DFT results

DFT (r2SCAN) gives NiRh2Cu6 (#2) a Drude plasma energy ħΩ_p of 3.57 eV, a root-mean-square Fermi velocity of 3.23 ×10⁵ m/s, a resistivity–mean free path product (ρλ) of 14.2 ×10⁻¹⁶ Ω m², a min. plasma freq. of 2.64 eV, a maximum plasma frequency of 4.28 eV and a product of bulk resistivity and mean free path (ρ_0λ) along the optimal axis of 10.4 ×10⁻¹⁶ Ω m².
DFT (r2SCAN) gives La2Pt9Zn (#65) a Drude plasma energy ħΩ_p of 3.53 eV, a root-mean-square Fermi velocity of 4.65 ×10⁵ m/s, a resistivity–mean free path product (ρλ) of 19.1 ×10⁻¹⁶ Ω m², a min. plasma freq. of 3.31 eV, a maximum plasma frequency of 3.65 eV and a product of bulk resistivity and mean free path (ρ_0λ) along the optimal axis of 17.8 ×10⁻¹⁶ Ω m².
DFT (r2SCAN) gives ScZrCo4 (#216) a Drude plasma energy ħΩ_p of 3.53 eV, a root-mean-square Fermi velocity of 2.86 ×10⁵ m/s, a resistivity–mean free path product (ρλ) of 12.7 ×10⁻¹⁶ Ω m² and a spin polarization of the current of 38 %.
DFT (r2SCAN) predicts that ScZr2Ag6 (#166) has a Drude plasma energy ħΩ_p of 3.85 eV, a root-mean-square Fermi velocity of 3.75 ×10⁵ m/s, a resistivity–mean free path product (ρλ) of 14.2 ×10⁻¹⁶ Ω m², a min. plasma freq. of 3.83 eV, a maximum plasma frequency of 3.86 eV and a product of bulk resistivity and mean free path (ρ_0λ) along the optimal axis of 13.6 ×10⁻¹⁶ Ω m².
DFT (r2SCAN) predicts that Ca2IrPtGe4 (#38) has a Drude plasma energy ħΩ_p of 4.65 eV, a root-mean-square Fermi velocity of 6.87 ×10⁵ m/s, a resistivity–mean free path product (ρλ) of 16.1 ×10⁻¹⁶ Ω m², a min. plasma freq. of 4.07 eV, a maximum plasma frequency of 5.08 eV and a product of bulk resistivity and mean free path (ρ_0λ) along the optimal axis of 14.0 ×10⁻¹⁶ Ω m².
DFT (r2SCAN) gives Ca3AgC (P-1) a Drude plasma energy ħΩ_p of 2.56 eV, a root-mean-square Fermi velocity of 3.17 ×10⁵ m/s, a resistivity–mean free path product (ρλ) of 26.3 ×10⁻¹⁶ Ω m², a min. plasma freq. of 1.90 eV, a maximum plasma frequency of 3.02 eV and a product of bulk resistivity and mean free path (ρ_0λ) along the optimal axis of 18.8 ×10⁻¹⁶ Ω m².
DFT (r2SCAN) gives Sr6Si5N2 (#59) a Drude plasma energy ħΩ_p of 1.87 eV, a root-mean-square Fermi velocity of 5.03 ×10⁵ m/s, a resistivity–mean free path product (ρλ) of 73.4 ×10⁻¹⁶ Ω m², a min. plasma freq. of 0.43 eV, a maximum plasma frequency of 3.13 eV and a product of bulk resistivity and mean free path (ρ_0λ) along the optimal axis of 27.0 ×10⁻¹⁶ Ω m².
DFT (r2SCAN) gives L10 FePd (P4/mmm) a Drude plasma energy ħΩ_p of 6.89 eV, a root-mean-square Fermi velocity of 6.42 ×10⁵ m/s, a resistivity–mean free path product (ρλ) of 7.92 ×10⁻¹⁶ Ω m², a min. plasma freq. of 6.78 eV, a maximum plasma frequency of 7.11 eV and a product of bulk resistivity and mean free path (ρ_0λ) along the optimal axis of 7.70 ×10⁻¹⁶ Ω m².
r²SCAN+rVV10 gives CaYbSbI (R3m) a Drude plasma energy ħΩ_p of 0.63 eV, a root-mean-square Fermi velocity of 1.66 ×10⁵ m/s, a resistivity–mean free path product (ρλ) of 355 ×10⁻¹⁶ Ω m², a min. plasma freq. of 0.58 eV, a maximum plasma frequency of 0.65 eV and a product of bulk resistivity and mean free path (ρ_0λ) along the optimal axis of 331 ×10⁻¹⁶ Ω m².
DFT (r2SCAN) gives LaTaRu2 (#123) a Drude plasma energy ħΩ_p of 5.03 eV, a root-mean-square Fermi velocity of 4.80 ×10⁵ m/s, a resistivity–mean free path product (ρλ) of 10.7 ×10⁻¹⁶ Ω m², a min. plasma freq. of 4.77 eV, a maximum plasma frequency of 5.16 eV and a product of bulk resistivity and mean free path (ρ_0λ) along the optimal axis of 9.32 ×10⁻¹⁶ Ω m².
DFT (r2SCAN) predicts that Hf2FeIr (P4/mmm) has a Drude plasma energy ħΩ_p of 4.61 eV, a root-mean-square Fermi velocity of 5.65 ×10⁵ m/s, a resistivity–mean free path product (ρλ) of 13.7 ×10⁻¹⁶ Ω m², a min. plasma freq. of 4.41 eV, a maximum plasma frequency of 4.70 eV and a product of bulk resistivity and mean free path (ρ_0λ) along the optimal axis of 13.0 ×10⁻¹⁶ Ω m².
r²SCAN+rVV10 gives AgSbTe (#12) a Drude plasma energy ħΩ_p of 2.13 eV, a root-mean-square Fermi velocity of 4.79 ×10⁵ m/s, a resistivity–mean free path product (ρλ) of 62.7 ×10⁻¹⁶ Ω m², a min. plasma freq. of 1.37 eV, a maximum plasma frequency of 3.00 eV and a product of bulk resistivity and mean free path (ρ_0λ) along the optimal axis of 42.3 ×10⁻¹⁶ Ω m².
DFT (r2SCAN) predicts that Sc3CoAl3Ge2 (P-62m) has a Drude plasma energy ħΩ_p of 2.82 eV, a root-mean-square Fermi velocity of 4.18 ×10⁵ m/s, a resistivity–mean free path product (ρλ) of 26.8 ×10⁻¹⁶ Ω m², a min. plasma freq. of 2.69 eV, a maximum plasma frequency of 3.07 eV and a product of bulk resistivity and mean free path (ρ_0λ) along the optimal axis of 21.5 ×10⁻¹⁶ Ω m².
DFT (r2SCAN) gives YGa2Al (#62) a Drude plasma energy ħΩ_p of 2.03 eV, a root-mean-square Fermi velocity of 4.17 ×10⁵ m/s, a resistivity–mean free path product (ρλ) of 54.8 ×10⁻¹⁶ Ω m², a min. plasma freq. of 1.68 eV, a maximum plasma frequency of 2.39 eV and a product of bulk resistivity and mean free path (ρ_0λ) along the optimal axis of 46.1 ×10⁻¹⁶ Ω m².
DFT (r2SCAN) predicts that Sr2Ag9In3 (#63) has a Drude plasma energy ħΩ_p of 3.73 eV, a root-mean-square Fermi velocity of 5.85 ×10⁵ m/s, a resistivity–mean free path product (ρλ) of 22.3 ×10⁻¹⁶ Ω m², a min. plasma freq. of 3.54 eV, a maximum plasma frequency of 3.87 eV and a product of bulk resistivity and mean free path (ρ_0λ) along the optimal axis of 20.9 ×10⁻¹⁶ Ω m².
DFT (r2SCAN) gives ScB2C2 (#55) a Drude plasma energy ħΩ_p of 4.40 eV, a root-mean-square Fermi velocity of 6.14 ×10⁵ m/s, a resistivity–mean free path product (ρλ) of 16.5 ×10⁻¹⁶ Ω m², a min. plasma freq. of 3.64 eV, a maximum plasma frequency of 5.56 eV and a product of bulk resistivity and mean free path (ρ_0λ) along the optimal axis of 10.5 ×10⁻¹⁶ Ω m².